NTi2Zn MAX phase; optB88-vdW; cell volume V (Z = 2): 105.5 Å³
LaLuP2 (space group P4/mmm, tetragonal); HSE06; unit-cell volume (4 atoms): 98.71 Å³
B2 MoTa; r2SCAN; unit-cell volume (Z = 1): 33.43 Å³
CuLa3O5 (space group P-1, triclinic); r2SCAN; unit-cell volume (36 atoms): 606.6 Å³; volume per atom: 16.85 Å³
Ba2MgS3 (space group P-3m1, trigonal); HSE06; unit-cell volume (6 atoms): 163.0 Å³
H3LiO5Se (space group Cc, monoclinic); r2SCAN; unit cell volume (Z = 4): 463.6 Å³; volume per atom: 11.59 Å³
AlIrSrTi (space group F-43m, cubic); vdW-DF-cx; unit cell volume: 286.4 Å³; number of atoms in the cell: 16
Ca3SiO5 (space group I4/mcm); r2SCAN; unit cell volume: 437.4 Å³; number of atoms in the cell: 36
N6O14Pd (space group P2_1/c, monoclinic); r2SCAN; unit cell volume (Z = 2): 571.2 Å³
CoMg2O3 (space group Immm, orthorhombic); PBE+U; cell volume: 115.6 Å³; number of formula units Z: 2
HfNbO6Pb2 (space group R3m, rhombohedral); HSE06; unit cell volume (hexagonal axes): 414.2 Å³; number of atoms in the cell: 30
EuLiPSe4 (space group Ama2, orthorhombic); optB88-vdW; unit cell volume (Z = 4): 710.4 Å³
PdAu5Cu8 (space group Cmmm); EAM (force field); unit cell volume: 394.3 Å³; number of formula units Z: 2
HoMgPt (space group P-62m, hexagonal); r2SCAN; volume of the unit cell (Z = 3): 187.4 Å³; volume per atom: 20.82 Å³
CdCuKSe2 (space group I-4m2, tetragonal); r2SCAN; volume of the unit cell: 246.8 Å³; number of atoms in the cell: 10
C4Mo2TaW (space group Pmm2, orthorhombic); PBEsol; cell volume V (Z = 1): 83.70 Å³; volume per atom: 10.46 Å³